Simulation summary

[r²SCAN] zinc-blende beryllium selenide (space group F4̄3m), Be and Se on each other's sites, charge: 0: defect formation energy E_form of a closely spaced antisite pair = 9.03 eV
[r²SCAN] orthorhombic BiTaO₄ (bismuth orthotantalate) (space group Pnna), Bi and Ta on each other's sites, charge: 0: defect formation energy E_form of a closely spaced antisite pair = 2.63 eV
[r2SCAN+rVV10] orthorhombic Ba₂ZnAs₂ (space group Ibam), Ba and Zn on each other's sites, charge: 0 (remark: ends as another defect, in which an exchanged atom lies far from the site that it was given): defect formation energy E_form of a closely spaced antisite pair = 3.48 eV
[r2SCAN+U] gillespite-type CaCrSi₄O₁₀, Ca and Cr on each other's sites, charge: 0: defect formation energy E_form of a closely spaced antisite pair = 1.96 eV